| crystal | space group | case | functional | remark | surface energy σ [J/m^2] |
|---|---|---|---|---|---|
| Te4Zr5 | No. 87 | (101) surface, film thickness 14.3 Å | SG4 | doubtful: it includes the strain energy of another functional's geometry | 1.38 |
| Au4PdSr | No. 187 | (0001) surface | r2SCAN meta-GGA | - | 1.08 |
| CuGaPt6 | No. 225 | (111) surface | r2SCAN meta-GGA | - | 1.54 |
| N3PZn2 | No. 36 | (100) surface, Zn-terminated, with N beneath | r2SCAN meta-GGA | - | 1.40 |
| Ca3Zn3Ga2 | Cmcm | (010) surface | r2SCAN meta-GGA | - | 0.63 |
| BiCs | No. 19 | (100) surface | r2SCAN+rVV10 | - | 0.23 |
| Fe3ScSi2 | No. 191 | (20-21) surface | r2SCAN meta-GGA | - | 2.12 |
| Li2Mo3Se4 | No. 2 | (100) surface | r2SCAN meta-GGA | - | 0.38 |
| MgAgP | F-43m | (110) surface, 4.3 Å film | r2SCAN meta-GGA | - | 0.72 |
| Cu2S2SiTe2Zn | No. 5 | (11-1) surface | r2SCAN+rVV10 | - | 0.47 |
| FeNi2O6Sb | No. 146 | (10-14) surface | r2SCAN+U | may be polar | 1.56 |
| MnFe2Ge2 | Pmma | (100) surface, ending in half a plane of MnFe over FeGe2 | r2SCAN meta-GGA | - | 1.61 |